DFT results

When La2IrGa (Amm2) is calculated with RPA on RPBE's orbitals, for r2SCAN's lowest face, the surface energy by the RPA is 0.94 J/m².